First-principles data

Q: What does GGA-PBEsol give for Y2CdCu (P4/mmm)?
A: The elastic Debye temperature is 259.2 K.

Q: What does GGA-PBEsol give for orthorhombic Zr2V2CN3 (Cmmm, #65)?
A: The elastic Debye temperature is 752.3 K.

Task: estimate the GGA-PBEsol result for tetragonal CrCoAl (I4mm, #107).
Answer: elastic Debye temperature 624.4 K

Q: What does GGA-PBEsol give for Mg2Zn3O5 (Imm2)?
A: The elastic Debye temperature is 444.9 K.